Simulation summary

At the r²SCAN level, the (100) surface of FeB-type YCu in Pnma (ending in Y over Cu) shows a tensile surface stress averaged over directions of 1.5 N/m.
According to r²SCAN, full-Heusler YPd₂Sb (100) (terminated by a half-occupied layer of Pd, with YSb beneath) has a tensile surface stress averaged over directions of 0.7 N/m.
At the r²SCAN level, Pr₂Pd₂In (100) in No. 127 (terminated by a half-occupied layer of In, with Pd beneath) shows a tensile surface stress averaged over directions of 0.3 N/m.
At the r²SCAN level, alpha-PdSn₂ (116) (Sn-terminated, with 2 Sn beneath) shows a tensile surface stress averaged over directions of 1.9 N/m.
According to r²SCAN, the (021) surface of Pu3Co in Cmcm (ending in Pu over PuCo) has a tensile surface stress averaged over directions of 1.1 N/m.
At the r²SCAN level, the (10-11) surface of IrO3 in P6322 (ending in half a plane of O over O, O and Ir) shows a tensile surface stress averaged over directions of 0.2 N/m.
At the r2SCAN+rVV10 level, C₆H₁₂Cl₂GeSe₂ (110) in No. 36 (Cl-terminated, with Cl, Ge, H, CH₂, 2 H, H, C, CSe and H beneath) shows a tensile surface stress averaged over directions of 0.0 N/m.
At the r²SCAN level, Ti₂Cu (103) in No. 139 (Ti₂Cu-terminated, with Ti₂Cu beneath) shows a tensile surface stress averaged over directions of 1.9 N/m.
At the r²SCAN level, YNiC₂ (100) in No. 38 (terminated by a half-occupied layer of Y, with NiC₂ beneath) shows a tensile surface stress averaged over directions of 0.4 N/m.
At the r²SCAN level, NbMn₂ (10-11) in No. 194 (terminated by a half-occupied layer of Mn, with 2 Mn beneath) shows a tensile surface stress averaged over directions of 0.8 N/m.
According to r²SCAN, YbPdGa (001) in No. 62 (Ga-terminated, with Pd beneath) has a tensile surface stress averaged over directions of 0.4 N/m.
At the r²SCAN level, the (110) surface of Zn2TiO4 in Imma (ending in half a plane of Zn over ZnTiO4) shows a tensile surface stress averaged over directions of 0.7 N/m.
According to r²SCAN, BaY₂S₃ (0001) in No. 164 (terminated by a half-occupied layer of Ba, with S beneath) has a tensile surface stress averaged over directions of 1.1 N/m.
According to r²SCAN, MgIrAsO₆ (0001) in No. 163 (terminated by a half-occupied layer of Mg, with 3 O beneath) has a tensile surface stress averaged over directions of -3.5 N/m.
According to r²SCAN, the (011) surface of TaCo2B in P21/c (ending in Co over B) has a tensile surface stress averaged over directions of 2.6 N/m.
According to r²SCAN, TbNiAl₂ (001) in No. 63 (Al-terminated, with TbNi beneath) has a tensile surface stress averaged over directions of 1.2 N/m.
At the r²SCAN level, B2 YIr (100) in No. 221 (terminated by a half-occupied layer of Ir, with Y beneath) shows a tensile surface stress averaged over directions of 0.1 N/m.
According to r²SCAN, the (010) surface of La2Rh3Sn5 in Ibam (ending in Sn over LaRh) has a tensile surface stress averaged over directions of 1.6 N/m.
According to r2SCAN+U+rVV10, K₃Mo₂Br₉ (10-10) in No. 176 (terminated by a half-occupied layer of KBr, with Br beneath) has a tensile surface stress averaged over directions of -0.1 N/m.
According to r2SCAN+rVV10, the (110) surface of Sr2ZnBi2 in Ibam (ending in Sr over Bi) has a tensile surface stress averaged over directions of 0.2 N/m.
According to r²SCAN, Sr₃Hg₂ (310) in No. 127 (Hg-terminated, with Sr beneath) has a tensile surface stress averaged over directions of 0.3 N/m.
At the r²SCAN level, Sc₃Hf₂Si₄ (110) in No. 92 (terminated by a half-occupied layer of Sc, with 2 Si beneath) shows a tensile surface stress averaged over directions of 1.5 N/m.
At the r²SCAN level, the (11-20) surface of CrGa in R-3m (ending in 2 Ga over 2 Cr) shows a tensile surface stress averaged over directions of 1.8 N/m.
According to r²SCAN, CaMg₄Sn₂ (211) in No. 136 (Mg-terminated, with MgSn beneath) has a tensile surface stress averaged over directions of 0.8 N/m.